Calculated properties

When rhombohedral strontium hexafluorotitanate [R-3m] is calculated with r2SCAN shifted to the HSE06 gap, the refractive index at 589 nm (across c) is 1.59 and the refractive index at 589 nm (along c) is 1.62.

We ran HSE on the (001) face of monoclinic strontium selenite [P2_1/m] (outermost layer O, subsurface Se, from the bulk band edges) and found that its surface ionization energy is 6.4 eV.

When monoclinic Zr2RhIr [Pm] is calculated with r²SCAN, the elastic constant (C46) is -3.7 GPa.

We ran HSE06+SOC on tetragonal ordered ZnSn0.5Ge0.5P2 [I-4] and found that its undoped Seebeck coefficient with scattering by density of states (900 K) is -220 μV/K.

We ran r²SCAN on tetragonal ordered Ca3Ga0.5Al0.5 [I4/mmm] and found that its shear modulus is 17.1 GPa, its Young's modulus is 41.7 GPa, its Poisson ratio is 0.22, its density is 2.07 g/cm³, its hydrostatic bulk modulus is 24.7 GPa and its universal anisotropy index is 0.68.

When tetragonal MgCrSi4O10 [P4/ncc] is calculated with HSE, the net moment is 0.2 μB per atom.

We ran r²SCAN on LiCuCdF6 [P-31c] and found that its field gradient Vzz (Li) is -0.016 ×10²¹ V/m², its field gradient's asymmetry (Li) is 0.00, its quadrupole coupling size (Li) is 0.016 MHz, its highest NQR line (Li) is 0.008 MHz, its field gradient Vzz (Cu) is -0.032 ×10²¹ V/m² and its field gradient's asymmetry (Cu) is 0.00.

When V4AlGeC2 [P-6m2] is calculated with r²SCAN, the interband ε2 (3 eV) is 13 and the interband ε2 (5 eV) is 16.

When GaAl2PAs2 [I-4m2] is calculated with GGA-PBEsol, the elastic constant C13 is 56.56 GPa, the elastic constant C33 is 113.4 GPa, the elastic constant C44 is 54.89 GPa, the Poisson's ratio (Hill average) is 0.264, the Vickers hardness (empirical estimate) is 6.449 GPa and the longitudinal speed of sound in a polycrystal is 5.892 km/s.

We ran r²SCAN on tetragonal PZO [P4mm] and found that its spontaneous polarisation is 73.7 μC/cm², its switching barrier upper bound is 43.4 meV/atom, its polar well depth upper bound is 43.4 meV/atom, its ideal switching field upper bound is 10.1 MV/cm and its non-polar reference's energy above the crystal is 43.4 meV/atom.

When ordered Hf0.5Zr0.5O2 [P4/nbm] is calculated with r²SCAN, the hole mass (in the ab plane) is 2.2 m_e and the hole mass (along c) is 2.0 m_e.

We ran HSE on orthorhombic Ba2SbTeSe5 [Cmc2_1] and found that its calculated band gap with spin-orbit coupling is 0.00 eV.

We ran r2SCAN+rVV10 on Ag2TeS3 [Cmc21] (remark: elastically unstable) and found that its elastic constant (C44) is -4.8 GPa, its elastic constant (C55) is 10.2 GPa and its elastic constant (C66) is 0.0 GPa.

We ran r²SCAN on Ba2ScTeO6 [Fm-3m] (remark: metallic, and in good metals electrons carry most of the heat) and found that its bulk over shear modulus is 1.61, its longitudinal sound speed is 6.46 km/s, its transverse sound speed is 3.77 km/s, its mean sound speed is 4.18 km/s, its Debye temperature is 511 K and its minimum lattice thermal conductivity is 1.3 W/(m K).

We ran r2SCAN+rVV10 on orthorhombic Ba2Pd5Sb4 [Fmmm] and found that its states at the Fermi level per eV per atom of its element (Ba 5d) is 0.33, its states at the Fermi level per eV per atom of its element (Pd 4d) is 0.19, its states at the Fermi level per eV per atom of its element (Sb 5s) is 0.036 and its states at the Fermi level per eV per atom of its element (Sb 5p) is 0.44.

When trigonal TlCaCeBr6 [P-31c] is calculated with r2SCAN+U, the volume is 39 Å³ per atom.

We ran r2SCAN+rVV10 on a film of Fm-3m KBr (100) on I4/mmm Ca4Bi2O (001) and found that its work of separation is 0.609 J/m², its shortest distance across is 3.04 Å and its interface dipole is -1.45 eV.

We ran r²SCAN on rhombohedral Hf2MoCr3 [R-3m] and found that its net moment is 0.0 μB per atom.

We ran PBEsol+DMFT on tetragonal dimanganese boride [I4/mcm] and found that its largest lasting moment of a d shell in the paramagnet is 0.369 μB, its largest instantaneous moment of a d shell is 1.976 μB and its mass enhancement of the quasiparticles is 1.464.

We ran r²SCAN on monoclinic Sr8Pd2Pt [C2/m] and found that its field gradient Vzz (Pd) is -3.55 ×10²¹ V/m², its field gradient's asymmetry (Pd) is 0.25, its quadrupole coupling size (Pd) is 56.6 MHz and its highest NQR line (Pd) is 16.8 MHz.

When rhombohedral Na3MnIn3Br8 [R-3m] is calculated with r2SCAN+U+rVV10, the hole mass (in the ab plane) is 2.7 m_e and the hole mass (along c) is 0.33 m_e.

We ran r²SCAN on tetragonal Y5Cu2Te [I4/mcm] and found that its energy of formation is -0.5 eV per atom.

When Au (111) on top of NbO (110) is calculated with r2SCAN+rVV10, the work of separation is 2.51 J/m², the contact angle is 0 degrees and the spacing is 2.21 Å.

When the (100) face of monoclinic Nb3MoO8 [Cm] (outermost layer O, subsurface Nb) is calculated with r²SCAN, the work function is 3.8 eV.

When a film of Pm-3m PrMg (100) on Fm-3m RbBr (100) is calculated with r2SCAN+rVV10 (remark: this method failed a lab check: work of separation), the work of separation is 0.33 J/m².

When the (20-1) face of monoclinic HfZr4N [C2/c] is calculated with r²SCAN, the surface energy is 2.0 J/m².

We ran r²SCAN on Pt5Ni7 [C2/m] and found that its volume is 13 Å³ per atom.

We ran SevenNet-l3i5 (machine-learned potential) on cubic Ca2ZrTaO6 [Fm-3m] and found that its volume is 14 Å³ per atom.

We ran r²SCAN on cubic Ba2CuTaO6 [Fm-3m] and found that its net moment is 0.0 μB per atom.

When orthorhombic RaNiH4 [Cmcm] is calculated with r²SCAN, the resistivity times mean free path along worst axis is 403 ×10⁻¹⁶ Ω m².

We ran r²SCAN on tetragonal Y2Au4Zn3Al [P-4m2] and found that its width of hyperbolic range is 0.00 eV and its mean interband ε2 from 800 to 2500 nm is 51.

We ran r2SCAN+rVV10 on triclinic Mn2IrS6 [P-1] and found that its hole mass (at 6° from a) is 0.25 m_e, its hole mass (at 4° from [111]) is 0.60 m_e and its hole mass (at 11° from [01−1]) is 26 m_e.